Within DFT (PBEsol), NdRh3C [Pm-3m] is found to have a unit cell volume (5 atoms) of 72.55 Å³ and a volume per atom of 14.51 Å³.

Within PET-OMAD-S (machine-learned potential), Nb2TaVW2 [Cmmm, no. 65] is found to have a unit cell volume of 193.8 Å³ and a number of formula units Z of 2.

Bi2O6SiZn [R3, no. 146] was studied in DFT (PBE), where its unit cell volume (hexagonal axes) equals 364.5 Å³, its number of atoms in the cell equals 30 and its volume per atom equals 12.15 Å³.

Within DFT (PBEsol), BeNi2Ta [P63/mmc, no. 194] is found to have a unit cell volume of 94.88 Å³ and a number of atoms in the cell of 8.